DFT results

Formula; Space group; System; Theory; Result
barium monosilicide (110) surface; Cmcm, No. 63; terminated by Ba over Si; r²SCAN; surface energy σ 0.86 J m-2
TaTi2Sn2Se10; P3m1; -; r²SCAN+D3(BJ); "lattice parameter a 3.654 Å; cell length c 30.79 Å"
PuCa2I6; C2/m, No. 12; -; r²SCAN+rVV10; net magnetization 0.67 μ_B/atom
NbFeCaSrO6; F-43m, No. 216; -; r²SCAN+U; "electron effective mass for density of states calculations 4.0 m_0; conduction-band effective DOS at 300 K 2e+20 cm⁻³; ΔE to next CB (same spin) 0.00 eV; effective mass of holes 1.6 m_0; mdh* 6.1 m_0; hole effective density of states (Nv) at 300 K 3.8e+20 cm⁻³"
Bi2Mn6P; P-62m, No. 189; antiferromagnetic order between adjacent (0001) planes; r²SCAN-L; net magnetization 0.39 μ_B/atom
LaYbS3; Pnma; -; r²SCAN; size of the spin moment per ytterbium atom with spin-orbit interaction included 0.69 μ_B
Pa2BaRb2O7; I4/mmm, No. 139; -; r²SCAN + spin-orbit coupling; "valence-band spin splitting Δv 0.00 meV; spin-splitting coefficient αVB 0.00 eV Å; conduction-band spin splitting Δc 0.00 meV; spin-splitting coefficient α for conduction electrons 0.00 eV Å"
SrSb; P-62m; -; r²SCAN+rVV10; density of states at the Fermi level with spin-orbit coupling 0.05 per eV per atom